DFT results

Within LDA, LiSiNO in R3m is found to have a formation energy of -2.02 eV/atom.
CdRbP in P6<sub>3</sub>/mmc, No. 194 was studied in r2SCAN, where its formation energy equals -0.46 eV/atom.
Within r2SCAN+SOC, Zr5Sn2C3 in R-3m (remark: doubtful: it includes the strain energy of another functional's geometry) is found to have a formation energy of -0.97 eV/atom.
Within r2SCAN+U, RuCu<sub>2</sub>O<sub>5</sub> in C2/m, No. 12 is found to have a formation energy of -0.81 eV/atom.
Within r2SCAN, MgPu2O8 in C2/m is found to have a formation energy of -2.37 eV/atom.
Within r2SCAN, Sc<sub>4</sub>LaAs<sub>5</sub> in I4/m, No. 87 is found to have a formation energy of -1.56 eV/atom.
Al<sub>4</sub>PtIrBa<sub>2</sub> in Amm2, No. 38 was studied in r2SCAN, where its formation energy equals -0.77 eV/atom.
Within r2SCAN, TiZrTe in Pnma, No. 62 is found to have a formation energy of -0.69 eV/atom.
Ni2AuTe6 in P-31m was studied in PBEsol, where its formation energy equals -0.19 eV/atom.
Within r2SCAN+U, double perovskite Sr2FeIrO6 in C2/m is found to have a formation energy of -2.16 eV/atom.
SnNiGe in F-43m, No. 216 was studied in r2SCAN, where its formation energy equals -0.09 eV/atom.
Within PET-OMat-S (machine-learned potential), ZnPtMg<sub>2</sub>Sr in I4mm, No. 107 is found to have a formation energy of -0.51 eV/atom.
Within r2SCAN, NiCo<sub>3</sub>Sb<sub>12</sub> in R-3, No. 148 is found to have a formation energy of -0.13 eV/atom.
Within PBEsol, CdZnS<sub>4</sub> in P2<sub>1</sub>/c, No. 14 is found to have a formation energy of -0.40 eV/atom.
Within r2SCAN, AlCo<sub>3</sub> in P4/mmm, No. 123 is found to have a formation energy of -0.28 eV/atom.
Within r2SCAN+SOC, AuAgNa<sub>2</sub>Te<sub>2</sub> in Amm2, No. 38 (remark: doubtful: it includes the strain energy of another functional's geometry) is found to have a formation energy of -0.60 eV/atom.